Computed values

When B5 Be1 Gd1 Ta2 (#194) is calculated with PBEsol, quasi-harmonic to first order, at constant pressure, the C$_{p}$ at 300 K (PBEsol) is 150.3 J/(mol K).